DFT results

Within DFT (r2SCAN), CsIn3Ga2O8 in R-3m, #166 is found to have a cell volume V (hexagonal axes, 42 atoms) of 545.6 Å³.

CrIr2 in Cm, #8 was studied in hybrid DFT (HSE06), where its unit cell volume equals 156.9 Å³ and its number of atoms in the cell equals 12.